First-principles data

According to DFT (LDA), Ba3Ca (P-6m2, no. 187) has a unit-cell volume (4 atoms) of 194.9 Å³.

At the MACE-MPA-0 (machine-learned potential) level, NbO8Ti3 (P2/m, no. 10) shows a volume of the unit cell of 133.6 Å³ and a number of atoms in the cell of 12.

At the SG4 level, In2Ti3Zn (P4/mmm, no. 123) shows a volume of the conventional unit cell of 103.8 Å³ and a number of formula units Z of 1.

At the AM05 level, full-Heusler AlCo2Mn shows a cell volume of 177.3 Å³, a number of atoms in the cell of 16 and a volume per atom of 11.08 Å³.

At the DFT (r2SCAN) level, Ni2Pd (I4/mmm, no. 139) shows a unit-cell volume (6 atoms) of 72.72 Å³.

According to MACE-MPA-0 (machine-learned potential), rock-salt ScSb (Fm-3m) has a unit cell volume (8 atoms) of 204.5 Å³.

At the DFT (r2SCAN) level, NiSbY (F-43m, no. 216) shows a unit cell volume (Z = 4) of 253.8 Å³.

According to DFT (r2SCAN), BaNiP2 (Cmcm) has a conventional cell volume (Z = 4) of 354.2 Å³.

At the CHGNet 0.3.0+D3(BJ) (machine-learned potential) level, O8SiSnZr2 (I-4m2, no. 119) shows a unit cell volume of 296.5 Å³ and a number of atoms in the cell of 24.

At the PET-OMAD-S (machine-learned potential) level, L12 Pd3Sn (Pm-3m, no. 221) shows a unit cell volume (Z = 1) of 62.67 Å³.

At the PET-OMat-S (machine-learned potential) level, Ag3CuIn4 (Pmm2, no. 25) shows a conventional cell volume (Z = 1) of 166.3 Å³ and a volume per atom of 20.79 Å³.

At the r²SCAN-L level, O4ScW (Cmmm, no. 65) shows a volume of the unit cell (Z = 2) of 140.4 Å³.